Experimentally, Cr2Al (I4/mmm) has a = 3.01 Å (MoSi2 type) and a density of 5.633 g/cm³ (X-ray). Calculations on C11b Cr2Al in I4/mmm with DFT-r2SCAN yield a lattice constant a of 2.929 Å, a c lattice constant of 8.637 Å, a D_calc of 5.870 g/cm^3, an average nearest-neighbor distance ⟨dNN⟩ of 2.443 Å and an average distance between Al and its 14 nearest neighbours of 2.720 Å.
Calculations on Ca2PdGe in No. 38 with DFT-r2SCAN (remark: metallic, and in good metals electrons carry most of the heat) yield an electronic thermal conductivity LσT at 300 K (Wiedemann–Franz) of 14 W/m·K, a B/G ratio of 3.04, a longitudinal sound velocity vL of 3.95 km s⁻¹, a transverse acoustic velocity of 1.89 km s⁻¹, an average sound velocity of 2.13 km s⁻¹, a Debye temp. of 216 K and a lower limit of lattice thermal conductivity of 0.50 W/m·K.
Calculations on Au3Cu5 in Cmmm with HISS+SOC yield a density of states N(E) averaged over approximately EF ± 0.2 eV of 0.224 states/eV per atom.
With DFT-r2SCAN, we obtain for Ga4GeS7 in No. 7 (remark: signs depend on the cell's orientation) a Pockels tensor component r33 of 3.54 pm/V, a Pockels tensor component r51 of 2.01 pm/V, a Pockels tensor component r42 of 0.69 pm/V, a Pockels tensor component r13 of 0.53 pm/V, a Pockels tensor component r31 of 0.35 pm/V and a Pockels tensor component r23 of 0.18 pm/V.